Simulation summary

Calculations on BaSr2MgCl8 (#10) with r2SCAN+rVV10 yield a hull distance of 102 meV/atom, a crystal binding energy relative to isolated atoms of 4.22 eV/atom and a D_calc of 2.87 g/cm^3.
With DFT-r2SCAN, we obtain for Sc4IrTe (#62) a N(E_F) including spin-orbit coupling of 0.69 per eV per atom.
Calculations on the (100) surface of FeCoSi (#62) with DFT-r2SCAN yield a γ_surf of 1.73 J m⁻².
With r2SCAN with HSE06 band edges, we obtain for RhZr/a-Al2O3 (remark: a learned potential made the glass; doubtful) a p-SBH of 4.55 eV.
Calculations on HgZnSn2Bi4 (#82) with DFT-r2SCAN yield a lowest zone-centre optic mode frequency (negative when imaginary) of 12.57 cm-1.
With DFT-r2SCAN, we obtain for CuAgSn4 (C2/c) a N(E_F) including spin-orbit coupling of 0.38 per eV per atom.
Calculations on CrOF3 (#76) with r2SCAN+U (remark: elastically unstable) yield an elastic stiffness constant C16 of 4.0 GPa.
With r2SCAN+U+rVV10, we obtain for CoMoTeO6 (#18) an exfoliation energy (E_exf) of 34.2 meV/Å² and a non-dispersion part of the exfoliation energy of 14.9 meV/Å².
With DFT-r2SCAN, we obtain for Nb2WO3 (#123) a magnetic moment per atom of 0.00 μ_B/atom.
With r2SCAN+rVV10, we obtain for Sb4As2Se3 (#12) a principal component of the electric field gradient at the arsenic site of -5.02 ×10²¹ V/m², an As-site field-gradient asymmetry parameter of 0.11, a magnitude of e²qQ/h at the As site of 37.8 MHz and a highest ν_NQR(As) of 18.9 MHz.
With DFT-r2SCAN, we obtain for ZnMoN2 (P63mc) (at 600 K) a median free path of the heat carriers of 11 nm, a median group speed of heat-conducting phonon modes of 4.0 km/s and a median phonon scattering time for heat-carrying modes of 2.2 ps.
With DFT-r2SCAN, we obtain for NaUP3O11 (#14) a hull distance of 0.0 meV/atom, a crystal binding energy relative to isolated atoms of 5.60 eV/atom, a D_calc of 3.92 g/cm^3 and a heat of formation with spin-orbit effects included of -2.604 eV/atom.